Simulation summary

crystal	symmetry	method	result
Sb32Sm16WZn7	I-42m	r²SCAN+rVV10	unit cell volume 3008 Å³; number of atoms in the cell 112
AlLaSe2	Pmn2_1	HSE06	unit cell volume (Z = 2) 193.7 Å³; volume per atom 24.22 Å³
SSeSnZn	P4/mmm	GGA-PBE	unit cell volume (Z = 1) 89.15 Å³
La3Sb2Te	Immm	GGA-PBEsol	unit cell volume 399.4 Å³; number of atoms in the cell 12
MoPt2-type Ni2V	-	r²SCAN	unit cell volume 66.60 Å³; number of formula units Z 2
LaO2	Fm-3m	optB88-vdW	unit cell volume (12 atoms) 192.1 Å³
B20 nickel monosilicide	P2_13	PET-OMAD-S (machine-learned potential)	unit cell volume (Z = 4) 89.32 Å³
LiGe	I41/a	r²SCAN	unit cell volume (Z = 16) 546.2 Å³
Al4P3Sb	I-42m	GGA-PBEsol	unit cell volume 356.8 Å³; number of atoms in the cell 16
O4Sb2Sr	C2/c	r²SCAN+rVV10	unit cell volume 432.0 Å³; number of formula units Z 4; volume per atom 15.43 Å³
Li3Hf9Ni3Pd5PtAl3Sn6	Cm	r²SCAN	unit cell volume 1094 Å³; number of formula units Z 2
MoSSe	P-6m2	PBE+D3(BJ)	unit cell volume (6 atoms) 110.7 Å³
MnRuTaTi	Cmm2	SOGGA	unit cell volume (Z = 2) 111.7 Å³; volume per atom 13.96 Å³
CdI2-type silicon disulfide	-	r²SCAN+D3(BJ)	unit cell volume 54.14 Å³; number of atoms in the cell 3
HgPbF6	R-3	r²SCAN	unit cell volume (hexagonal axes) 383.8 Å³; number of atoms in the cell 24; volume per atom 15.99 Å³
Al3As2Ga2InP4	Cm	GGA-PBEsol	unit cell volume (24 atoms) 525.6 Å³